* Ni4AuSe8 (F-43m): DFT-r2SCAN mean imaginary dielectric constant ε₂ due to interband transitions at wavelengths of 800 to 2500 nm 30
* LaHoS$_3$ (P2$_1$/m, no. 11): DFT-r2SCAN V/N 23.7 Å^3/atom